Calculated properties

HgLiRbSe2 (I-4m2, No. 119) was studied in SevenNet-0 (machine-learned potential), where its lowest q = 0 optical phonon frequency ν_opt (minus sign if imaginary) equals 34.85 cm-1.